First-principles data

Formula & Space group & Case & Functional & Remark & CBM depth below vacuum [eV] \\
\hline
Ag2TeSeS2 & Cc & (010) surface, ending in S over Ag, from the bulk band edges & HSE06 & - & 4.4 \\
orthorhombic La2 O5 Zn2 & No. 62 & (0 1 0) facet, outermost layer half a layer of O, subsurface La, from the bulk band edges & HSE06 & - & 1.8 \\
orthorhombic C1 Li1 N1 S1 & No. 62 & (0 1 0) facet, 9.1 Å film & N12-SX & - & 1.6 \\
Ruddlesden-Popper SrLa$_2$Al$_2$O$_7$ & - & (1 0 1) facet, outermost layer AlO, subsurface O, from the bulk band edges & r²SCAN & - & 2.7 \\
rhombohedral Cu2 Mg1 Se2 & No. 166 & (11-20) facet, 15.7 Å film & r²SCAN & - & 4.1 \\
orthorhombic Cl2 Li1 Rb1 & No. 63 & (1 0 0) facet, 8.2 Å film & GGA-PBEsol & - & 1.8 \\
monoclinic Dy2 O6 S1 & No. 15 & (2 0 -1) facet, outermost layer 2 O, subsurface O, from the bulk band edges & r²SCAN & 4f levels left out & 1.1 \\
hexagonal Al1 K6 Na3 Sb4 & No. 194 & (10-10) facet, outermost layer 4 K, subsurface 2 Na, from the bulk band edges & r2SCAN+rVV10 & - & 1.1 \\
rhombohedral Ag1 Cr1 Se2 & No. 160 & (10-14) facet, outermost layer half a layer of Ag, subsurface Se, from the bulk band edges & HSE06 & - & 4.2 \\
monoclinic H2 O14 Pd1 S4 & No. 14 & (0 0 1) facet, outermost layer O, subsurface O and O, from the bulk band edges & HSE06 & - & 5.1 \\
monoclinic As2 Cs2 In2 O1 & No. 12 & (0 1 0) facet, 6.5 Å film & HSE06 & - & 2.7 \\
triclinic C$_{18}$H$_{16}$CdN$_{14}$O$_2$ & No. 2 & (0 1 -1) facet, outermost layer H$_2$N, subsurface HN, from the bulk band edges & HSE06 & - & 2.4 \\
hexagonal Ge1 Sn1 Sr2 Zn2 & No. 187 & (11-20) facet, 8.9 Å film & LDA & - & 3.5 \\
AgCuIn2Se4 & I-4 & (101) surface, ending in Se over In, from the bulk band edges & r2SCAN+rVV10 & - & 5.3 \\
CuCoF4 & Cmmm & (110) surface, ending in half a plane of Cu over F, from the bulk band edges & HSE06 & - & 4.6 \\
Cu2Al2Te3Se & C2 & (20-1) surface, ending in Cu over Se, from the bulk band edges & r2SCAN+rVV10 & - & 3.6 \\
triclinic O7 Pb4 Rb2 & No. 2 & (0 0 1) facet, outermost layer 2 O, subsurface Pb$_2$O, from the bulk band edges & HSE06 & - & 3.7 \\
tetragonal Ag1 Ba1 F1 Se1 & No. 129 & (1 0 0) facet, 4.3 Å film & optPBE-vdW & - & 3.4 \\
Nb2RuPdSn2 & I-42d & (001) surface, ending in half a plane of RuPd over Nb2Sn2, from the bulk band edges & HSE06 & - & 3.7 \\
KBaPO4 & Pnma & (101) surface, ending in 2 O over K, from the bulk band edges & r²SCAN & - & 0.0 \\
monoclinic Bi2 In2 Sb2 Te9 & No. 12 & 2D sheet, 1 layer & HSE12s & - & 4.7 \\
rhombohedral F2 H1 Li1 & No. 166 & (10-14) facet, outermost layer F, subsurface LiH, from the bulk band edges & HSE06 & - & 0.4 \\
monoclinic C$_8$H$_{12}$MnN$_{10}$O$_2$ & No. 9 & (0 1 0) facet, outermost layer H, subsurface H, H, H, 2 C, NH, N (out of ON$_2$), C, C, H, N, ON (out of ON$_2$), N, Mn and H, from the bulk band edges & HSE06 & - & 1.0 \\
delta-Y2S3 & P21/m & (001) surface, ending in S over Y, from the bulk band edges & r²SCAN & - & 3.6 \\